Calculations on triclinic MgSnGe₂Cl₈ (P1̄) with r2SCAN+rVV10 yield an electron effective mass m* (in-plane) of 1.3 m0, a m*_DOS (electrons) of 1.6 m0, an effective density of states at the conduction band edge at 300 K of 5.3e+19 cm⁻³, a ΔE to next CB of 0.16 eV, a hole effective mass m_p* of 1.5 m0 and an in-plane m_h* of 1.4 m0. With r2SCAN+rVV10, we obtain for triclinic Hg₂PuCl₈ (P1̄) an electron effective mass m* (in-plane) of 21 m0, a m*_DOS (electrons) of 9.9 m0, an effective density of states at the conduction band edge at 300 K of 7.9e+20 cm⁻³, an energy distance to the next-lowest conduction band with the same spin orientation of 0.17 eV, an energy separation to the opposite-spin conduction band minimum of 1.10 eV and a hole effective mass m_p* of 3.4 m0. Calculations on orthorhombic BaThBr₆ (Pmma) with r2SCAN+rVV10 yield an electron effective mass m* (in-plane) of 14 m0, a m*_DOS (electrons) of 8.1 m0, an effective density of states at the conduction band edge at 300 K of 5.8e+20 cm⁻³, a ΔE to next CB of 0.00 eV, a hole effective mass m_p* of 3.9 m0 and an in-plane m_h* of 3.2 m0. With r2SCAN+rVV10, we obtain for orthorhombic GdScS₂I₂ (Pmm2) an electron effective mass m* (in-plane) of 1.2 m0, a m*_DOS (electrons) of 3.2 m0, an effective density of states at the conduction band edge at 300 K of 1.5e+20 cm⁻³, an energy distance to the next-lowest conduction band with the same spin orientation of 0.05 eV, a hole effective mass m_p* of 0.69 m0 and an in-plane m_h* of 0.57 m0. With r2SCAN+rVV10, we obtain for CrGeS3 (P21/m) an electron effective mass m* (in-plane) of 2.2 m0, a m*_DOS (electrons) of 4.2 m0, an effective density of states at the conduction band edge at 300 K of 2.2e+20 cm⁻³, an energy distance to the next-lowest conduction band with the same spin orientation of 0.00 eV, a hole effective mass m_p* of 1.5 m0 and an in-plane m_h* of 1.3 m0. With r2SCAN+U+rVV10, we obtain for monoclinic Mn₅CrO₁₂ (C2/m) an electron effective mass m* (in-plane) of 2.8 m0, a m*_DOS (electrons) of 4.7 m0, an effective density of states at the conduction band edge at 300 K of 2.6e+20 cm⁻³, an energy distance to the next-lowest conduction band with the same spin orientation of 1.19 eV, an energy separation to the opposite-spin conduction band minimum of 1.59 eV and a hole effective mass m_p* of 2.6 m0. With r2SCAN+rVV10, we obtain for monoclinic RbHg₃Br₇ (C2/m) an electron effective mass m* (in-plane) of 0.35 m0, a m*_DOS (electrons) of 0.48 m0, an effective density of states at the conduction band edge at 300 K of 8.3e+18 cm⁻³, a ΔE to next CB of 1.11 eV, a hole effective mass m_p* of 1.7 m0 and an in-plane m_h* of 2.4 m0. Calculations on monoclinic NpHCl₅ (C2/c) with r2SCAN+rVV10 yield an electron effective mass m* (in-plane) of 7.3 m0, a m*_DOS (electrons) of 11 m0, an effective density of states at the conduction band edge at 300 K of 9.4e+20 cm⁻³, an energy distance to the next-lowest conduction band with the same spin orientation of 0.00 eV, an energy separation to the opposite-spin conduction band minimum of 0.64 eV and a hole effective mass m_p* of 4.7 m0.